Computed values

monoclinic ordered Cd₀.₅Zn₀.₅Te₀.₇₅Se₀.₂₅ (space group C2, #5) by r²SCAN and r²SCAN+rVV10 (remark: signs depend on the cell's orientation) -> r32 -3.46 pm/V, r43 -3.38 pm/V, r61 3.33 pm/V, r12 3.19 pm/V, r41 -2.55 pm/V, r52 -2.48 pm/V